DFT results

r²SCAN predicts that Pd5Sn2 (Cccm) has a unit cell volume (Z = 4) of 470.4 Å³.
PBE gives FeNiSi (Pnma) a volume of the conventional unit cell of 136.1 Å³ and a number of formula units Z of 4.